DFT results

Task: estimate the GGA-PBEsol result for ScInN2 (space group C2/m).
Answer: volume of the conventional unit cell 286.1 Å³ and number of formula units Z 6

Q: What does MACE-MPA-0 (machine-learned potential) give for hexagonal Mo1 N2 Ti1 (space group P6_3/mmc)?
A: The volume of the conventional unit cell is 78.97 Å³ and the number of formula units Z is 2.